Within r2SCAN shifted to the HSE06 gap, Li<sub>2</sub>TlHgF<sub>8</sub> (I-4m2, tetragonal) is found to have an ordinary refractive index at 589 nm of 1.78 and an index of refraction for c-polarized light (589 nm) of 1.88.